NpP2 in P4/nmm by LDA => net magnetic moment μ 0.81 Bohr magnetons per atom
HgPu2O2 in I4/mmm by r²SCAN => net magnetic moment μ 0.00 Bohr magnetons per atom
Rb6AlSb3 in P21/m by r2SCAN+rVV10 => net magnetic moment μ 0.00 Bohr magnetons per atom
SnCu4Sc in F-43m by r²SCAN => net magnetic moment μ 0.00 Bohr magnetons per atom